DFT results

Compound, Space group, Functional, Result
AgMg2SnSe4, I-42m, r2SCAN+rVV10, Ag-4d N(EF) per eV per Ag atom 0.056; Sn-5s N(EF) per eV per Sn atom 0.66; Sn-5p N(EF) per eV per Sn atom 0.013; Se-4p N(EF) per eV per Se atom 0.38
IrFe3Ta2, P63/mmc, r2SCAN, Ta-5d N(EF) per eV per Ta atom 1.07; Fe-3d N(EF) per eV per Fe atom 0.59; Ir-5d N(EF) per eV per Ir atom 0.49
InPd5Ge, P4/mmm, r2SCAN, Pd-4d N(EF) per eV per Pd atom 0.17; In-5s N(EF) per eV per In atom 0.14; In-5p N(EF) per eV per In atom 0.20; Ge-4s N(EF) per eV per Ge atom 0.041; Ge-4p N(EF) per eV per Ge atom 0.39
Cu3Ni2, R-3m, r2SCAN, Ni-3d N(EF) per eV per Ni atom 0.90; Cu-3d N(EF) per eV per Cu atom 0.10
InNb4C2P, P-6m2, r2SCAN, Nb-4d N(EF) per eV per Nb atom 0.74; In-5s N(EF) per eV per In atom 0.042; In-5p N(EF) per eV per In atom 0.21; C-2p N(EF) per eV per C atom 0.11; P-3p N(EF) per eV per P atom 0.096
SnV6Sb, Pm-3, r2SCAN, V-3d N(EF) per eV per V atom 1.07; Sn-5s N(EF) per eV per Sn atom 0.004; Sn-5p N(EF) per eV per Sn atom 0.082; Sb-5s N(EF) per eV per Sb atom 0.004; Sb-5p N(EF) per eV per Sb atom 0.045
GaPdCaGe2, I4mm, r2SCAN, Ca-3d N(EF) per eV per Ca atom 0.21; Pd-4d N(EF) per eV per Pd atom 0.15; Ga-4s N(EF) per eV per Ga atom 0.050; Ga-4p N(EF) per eV per Ga atom 0.30; Ge-4s N(EF) per eV per Ge atom 0.042; Ge-4p N(EF) per eV per Ge atom 0.23
Sn3InLa3, C2/m, r2SCAN, La-5d N(EF) per eV per La atom 1.07; La-4f N(EF) per eV per La atom 0.087; In-5s N(EF) per eV per In atom 0.047; In-5p N(EF) per eV per In atom 0.21; Sn-5s N(EF) per eV per Sn atom 0.022; Sn-5p N(EF) per eV per Sn atom 0.34